Simulation summary

Within r2SCAN, monoclinic Sn3AlBa3 (C2/m, No. 12) is found to have an elastic constant (C46) of 0.4 GPa.

In6WO12(12-3-1) with a CoSn2(101) overlayer was studied in r2SCAN+rVV10 (remark: this method failed a lab check: work of separation), where its work of separation equals 1.01 J/m².

A neutral native platinum interstitial in hexagonal Al2Pt3Mg3 (P63/mcm, No. 193) (pure-element reservoirs, 32-atom supercell) was studied in BEEF-vdW, where its defect formation energy equals -0.07 eV.

Within r2SCAN+U, Co3OF5 (Amm2) is found to have an energy above hull of 44 meV/atom and a density of 4.71 g/cm³.

orthorhombic GaLiNa2As2 (Cmce, No. 64) was studied in r2SCAN (remark: without LO-TO splitting), where its top optical phonon equals 393 cm-1.

Within r2SCAN, orthorhombic NbTa11 (Cmmm, No. 65) is found to have a colour CIELAB (L*) of 68, a colour CIELAB (a*) of 12, a colour CIELAB (b*) of -4 and a colour CIELAB (C*) of 13.

A carbon antisite on the silicon site neighboring a fluorine interstitial in 4H-silicon carbide (P63mc, No. 186) was studied in HSE06 (remark: C_Si–F_i can rearrange into a lower defect; shallow levels aren't counted), where its lowest stable charge equals -1 e.

Within r2SCAN, orthorhombic GaInNa2H4 (Amm2, No. 38) (+0.8% [001] uniaxial strain) is found to have a lowest optical phonon at the zone centre (negative if imaginary) of -47.10 cm⁻¹.

Within r2SCAN, CaB4O7 (Pmn21) (remark: signs depend on the cell's orientation) is found to have a piezoelectric stress coefficient (e15) of -0.69 C/m², a piezoelectric stress coefficient (e24) of -0.52 C/m², a piezoelectric stress coefficient (e31) of -1.07 C/m², a piezoelectric stress coefficient (e32) of -0.80 C/m² and a piezoelectric stress coefficient (e33) of -0.66 C/m².

triclinic MgK2Si4O10 (P-1, No. 2) was studied in HSE06, where its calculated band gap equals 6.16 eV.

monoclinic C11H13N5 (C2/c, No. 15) was studied in r2SCAN + spin-orbit coupling, where its valence spin splitting equals 0.00 meV, its valence spin splitting coefficient α equals 0.00 eV Å, its conduction spin splitting equals 0.00 meV and its conduction spin splitting coefficient α equals 0.00 eV Å.

Within r2SCAN + spin-orbit coupling, monoclinic Zn2Sr3P4 (C2/m, No. 12) (remark: The undoped crystal's own electrons and holes change the coefficient by 10 μV/K or more up to 10²⁰ per cm³ at 300 K, up to 10²⁰ at 600 K and up to 10²⁰ at 900 K, and the second set's often at heavier doping and lower temperature too. Those values, of which some even have their sign reversed, hang on the overlap, and on giving electrons and holes the same relaxation time. r2SCAN can close a real gap. HSE06 gives these bands a gap of 0.26 eV) is found to have a undoped conductivity over relaxation time (300 K) of 6.6 ×10¹⁸ per Ω m s, a undoped conductivity over relaxation time (600 K) of 9.9 ×10¹⁸ per Ω m s and a undoped conductivity over relaxation time (900 K) of 13 ×10¹⁸ per Ω m s.

Within r2SCAN, tetragonal Al12PdCa2 (P4/nbm, No. 125) is found to have a mean Bader basin volume (Ca) of 14.6 Å³, a mean Bader basin volume (Pd) of 34.1 Å³ and a mean Bader basin volume (Al) of 19.0 Å³.

Within r2SCAN, orthorhombic Pt2Ta (Cmcm, No. 63) (calculated at 300 K) is found to have a frequency below which heat is carried (50%) of 51 cm-1 and a frequency below which heat is carried (90%) of 115 cm-1.

tetragonal Ni14MnSb (P4/mmm, No. 123) was studied in r2SCAN, where its states at the Fermi level per eV per atom of its element (Mn 3d) equals 0.30, its states at the Fermi level per eV per atom of its element (Ni 3d) equals 1.21, its states at the Fermi level per eV per atom of its element (Sb 5s) equals 0.064 and its states at the Fermi level per eV per atom of its element (Sb 5p) equals 0.22.

Within HSE06, migration of the zinc interstitial in MgO (magnesium oxide) (q = 0) (remark: this method missed its lab check) is found to have a migration barrier (in all three dimensions) of 0.87 eV.

NiPd4Pt4 (I4/mmm) was studied in r2SCAN, where its sizes of spin moments (with spin-orbit coupling, Ni) equals 1.04 μB, its sizes of spin moments (with spin-orbit coupling, Pd) equals 0.20 μB, its sizes of spin moments (with spin-orbit coupling, Pt) equals 0.30 μB and its net spin moment (with spin-orbit coupling) equals 2.86 μB per formula unit.

D023 InPd3 was studied in r2SCAN, where its highest mode slope equals 3.2 cm-1/GPa, its highest mode Gruneisen parameter equals 2.58, its least Gruneisen parameter of modes from 50 cm-1 equals 2.2 and its bulk modulus equals 161 GPa.

Within r2SCAN+U, Al2Mo4O9 (P321) is found to have a bulk modulus of 207 GPa.

orthorhombic Ga4Ca3O9 (Cmm2, No. 35) was studied in HSE06, where its calculated least direct gap equals 4.44 eV, its density equals 4.20 g/cm³ and its energy above competing phases equals -2 meV/atom.

Within HLE17, Ni2Cu7Sn3 (Imm2) is found to have a calculated band gap of 0.00 eV.

monoclinic Cs2HgI4 (cesium tetraiodomercurate) (P21/m, No. 11) was studied in r2SCAN+rVV10, where its shear modulus equals 4.0 GPa, its Young's modulus equals 10.6 GPa, its Poisson ratio equals 0.34, its density equals 4.90 g/cm³, its hydrostatic bulk modulus equals 10.6 GPa and its universal anisotropy index equals 4.6.

Within a learned potential, on slabs that it relaxed and DFT didn't, yttrium orthoaluminate perovskite is found to have a mean surface energy of the equilibrium shape, from slabs that a learned potential relaxed and DFT didn't of 1.86 J/m², a share of the equilibrium shape on its main form of face, from slabs that a learned potential relaxed and DFT didn't of 51 %, a flatness of the equilibrium shape, from slabs that a learned potential relaxed and DFT didn't of 1.03, an elongation of the equilibrium shape, from slabs that a learned potential relaxed and DFT didn't of 1.05 and a sphericity of the equilibrium shape, from slabs that a learned potential relaxed and DFT didn't of 0.94.

Within r2SCAN, cristobalite-type BAsO4 (I-4) is found to have a calculated least direct gap of 5.87 eV.

Within r2SCAN+U, monoclinic V3O7 (trivanadium heptoxide) (C2/c, No. 15) is found to have an electron mass (along b) of 0.61 m_e, an electron mass (at 21° from the normal to the ab plane) of 3.7 m_e and an electron mass (at 21° from a) of 7.1 m_e.

tetragonal Ga4Au3La2Ge (P-4m2, No. 115) was studied in r2SCAN, where its mean Bader charge (La) equals 1.61 e, its mean Bader charge (Au) equals -1.26 e, its mean Bader charge (Ga) equals 0.26 e and its mean Bader charge (Ge) equals -0.49 e.

monoclinic Zn5Co6Ti (P2/m, No. 10) was studied in r2SCAN, where its field gradient Vzz (Ti) equals -0.54 ×10²¹ V/m², its field gradient's asymmetry (Ti) equals 0.78, its quadrupole coupling size (Ti) equals 3.23 MHz and its highest NQR line (Ti) equals 0.647 MHz.

C11H11AgN2O3S (P-1) was studied in r2SCAN+rVV10, where its volume equals 9.7 Å³/atom.

Within HSE06, a (110) slab of cubic ordered Mg0.75Zn0.25Te (P-43m, No. 215) (terminated by Mg2Te2 over MgZnTe2, from the bulk band edges) is found to have a surface electron affinity of 3.29 eV.

Within HSE06, a native magnesium interstitial in normal spinel magnesium orthotitanate (remark: further charges may be stable) is found to have a transition level above valence band (+2/+1) of 3.47 eV, a transition level below conduction band (+2/+1) of 2.83 eV, a transition level above valence band (+1/0) of 5.31 eV and a transition level below conduction band (+1/0) of 0.99 eV.

Within PBEsol+DMFT, a silver-for-manganese substitution in Heusler SnCo2Mn (12.5% Ag doping) is found to have a largest lasting moment of a d shell in the paramagnet of 3.546 μB and a largest instantaneous moment of a d shell of 3.698 μB.

CuGePS (R3m) (+2.25% shear strain between [1-100] and [11-20]) was studied in HSE06, where its lowest optical phonon at the zone centre (negative if imaginary) equals 76.41 cm⁻¹.